| Compound | Space group | System | Method | Remark | Vacancy-induced change in total magnetic moment [μ_B] |
|---|---|---|---|---|---|
| orthorhombic Nd₅Ni₆In₁₁ | Cmmm | neutral Ni monovacancy | r2SCAN meta-GGA | 4f moments left out | 0.00 |